DFT results

With r2SCAN meta-GGA, we obtain for HfZrRh2Sb2 (R3m) (at 600 K) a κL,a of 6.9 W m⁻¹ K⁻¹, a lattice thermal conductivity along the b axis of 6.9 W m⁻¹ K⁻¹ and a κph ∥ c of 6.4 W m⁻¹ K⁻¹.
Calculations on Cs2F6Pt (#164) (temperature: 300 K) with r2SCAN meta-GGA yield a κph of 0.87 W m⁻¹ K⁻¹, a lattice contribution to thermal conductivity in the isotopically pure limit of 0.87 W m⁻¹ K⁻¹, a lattice thermal conductivity at a crystallite size of 100 nm of 0.79 W m⁻¹ K⁻¹, a lattice heat diffusivity of 0.45 mm²/s, a CV of 1.92 MJ/(m³ K) and an anharmonic linewidth/frequency (heat-capacity-weighted, %) of 7.8.
With r2SCAN+rVV10, we obtain for AsPSr3 (#14) (temperature: 300 K) a κph of 1.5 W m⁻¹ K⁻¹, a lattice contribution to thermal conductivity in the isotopically pure limit of 1.5 W m⁻¹ K⁻¹, a lattice thermal conductivity at a crystallite size of 100 nm of 1.2 W m⁻¹ K⁻¹, a lattice heat diffusivity of 1.2 mm²/s, a CV of 1.27 MJ/(m³ K) and an anharmonic linewidth/frequency (heat-capacity-weighted, %) of 2.2.
With r2SCAN meta-GGA, we obtain for Co7Mo6 μ phase (temperature: 600 K) (remark: metallic, and in good metals electrons carry most of the heat; the lattice part leaves out scattering by electrons, so may be too high) a κph of 5.7 W m⁻¹ K⁻¹, a lattice contribution to thermal conductivity in the isotopically pure limit of 5.9 W m⁻¹ K⁻¹, a lattice thermal conductivity at a crystallite size of 100 nm of 4.6 W m⁻¹ K⁻¹, a lattice heat diffusivity of 1.8 mm²/s, a CV of 3.17 MJ/(m³ K) and an anharmonic linewidth/frequency (heat-capacity-weighted, %) of 1.2.